MgRhAs (P-62m)
functional: r²SCAN
energy above the ground-state hull: 59 meV/atom
energy of cohesion: 3.99 eV/atom
density of states at the Fermi energy: 0.31 per eV per atom
Sommerfeld parameter γ from the bare DOS at E$_F$: 2.16 mJ/(mol K²)
calculated density: 7.00 g cm⁻³

Fe$_3$Co$_5$ (Cmmm, No. 65)
functional: r²SCAN
energy above the ground-state hull: 15 meV/atom
energy of cohesion: 4.85 eV/atom
density of states at the Fermi energy: 0.68 per eV per atom
Sommerfeld parameter γ from the bare DOS at E$_F$: 12.72 mJ/(mol K²)
calculated density: 8.49 g cm⁻³

WCo7 (Fm-3m)
functional: PBEsol+DMFT
Sommerfeld coefficient: 75.624 mJ/(mol K²)

MgIn$_6$WO$_{12}$ (P-1, No. 2)
functional: r2SCAN+U
S$_{vib}$(50 K): 26 J/(mol K)
S$_{vib}$(100 K): 98 J/(mol K)
S$_{vib}$(200 K): 262 J/(mol K)
S$_{vib}$(298 K): 404 J/(mol K)
S$_{vib}$(600 K): 710 J/(mol K)
S$_{vib}$(1000 K): 954 J/(mol K)

MnCo2Al2Ga2 (Fmm2)
functional: PBEsol+DMFT
Sommerfeld coefficient: 39.361 mJ/(mol K²)

TiCu$_2$Ga (Fm-3m, No. 225)
functional: PBEsol+DMFT
Sommerfeld coefficient: 4.508 mJ/(mol K²)

Nb6PtAu (Pm-3)
functional: PET-OMAD-S (machine-learned potential)
orientation-averaged linear thermal expansion coefficient α$_L$(300 K): 8.205 ppm/K
Grüneisen γ(300 K): 1.986
heat capacity C$_p$ at 300 K: 195.28 J/(mol K)
absolute entropy at 298.15 K: 303.68 J/(mol K)

enargite-type Cu$_3$PS$_4$
functional: r²SCAN
constant-volume heat capacity at 50 K: 46.4 J/(mol K)
constant-volume heat capacity at 100 K: 99.2 J/(mol K)
constant-volume heat capacity at 200 K: 155.2 J/(mol K)
constant-volume heat capacity at 298 K: 176.0 J/(mol K)
constant-volume heat capacity at 600 K: 192.8 J/(mol K)
constant-volume heat capacity at 1000 K: 196.8 J/(mol K)

FeSn$_4$ (P4/mmm, No. 123)
functional: r²SCAN
energy above the ground-state hull: 136 meV/atom
energy of cohesion: 3.41 eV/atom
density of states at the Fermi energy: 0.35 per eV per atom
Sommerfeld parameter γ from the bare DOS at E$_F$: 4.15 mJ/(mol K²)
calculated density: 7.29 g cm⁻³
heat of formation with spin-orbit effects included: 0.138 eV/atom

Co$_3$Si$_2$ (R-3m, No. 166)
functional: PBEsol+DMFT
Sommerfeld coefficient: 22.555 mJ/(mol K²)

Ti$_3$VPt$_{12}$ (P4/mmm, No. 123)
functional: r²SCAN
energy above the ground-state hull: 0.0 meV/atom
energy of cohesion: 6.25 eV/atom
density of states at the Fermi energy: 0.37 per eV per atom
Sommerfeld parameter γ from the bare DOS at E$_F$: 13.8 mJ/(mol K²)
calculated density: 17.51 g cm⁻³
heat of formation with spin-orbit effects included: -0.802 eV/atom

CdBe4Te5 (I-4m2)
functional: r2SCAN+rVV10, harmonic, at constant volume
harmonic phonon specific heat C$_{ph}$ at 298 K using the r2SCAN functional: 215 J/(mol K)

Mg$_6$TiO$_8$ (Fm-3m, No. 225)
functional: r²SCAN
S$_{vib}$(50 K): 3 J/(mol K)
S$_{vib}$(100 K): 26 J/(mol K)
S$_{vib}$(200 K): 117 J/(mol K)
S$_{vib}$(298 K): 213 J/(mol K)
S$_{vib}$(600 K): 434 J/(mol K)
S$_{vib}$(1000 K): 615 J/(mol K)

Ca$_2$Pd$_4$Ga$_3$Sn (P-4m2, No. 115)
functional: r²SCAN
energy above the ground-state hull: 39 meV/atom
energy of cohesion: 3.97 eV/atom
density of states at the Fermi energy: 0.47 per eV per atom
Sommerfeld parameter γ from the bare DOS at E$_F$: 11.0 mJ/(mol K²)
calculated density: 7.05 g cm⁻³
heat of formation with spin-orbit effects included: -0.734 eV/atom

ScZr$_4$Cu (P4/mmm, No. 123)
functional: r²SCAN
energy above the ground-state hull: 67 meV/atom
energy of cohesion: 5.14 eV/atom
density of states at the Fermi energy: 0.99 per eV per atom
Sommerfeld parameter γ from the bare DOS at E$_F$: 13.92 mJ/(mol K²)
calculated density: 6.07 g cm⁻³

LaCo2 (P6/mmm)
functional: r²SCAN
energy above the ground-state hull: 52 meV/atom
energy of cohesion: 4.46 eV/atom
density of states at the Fermi energy: 0.28 per eV per atom
Sommerfeld parameter γ from the bare DOS at E$_F$: 1.95 mJ/(mol K²)
calculated density: 7.19 g cm⁻³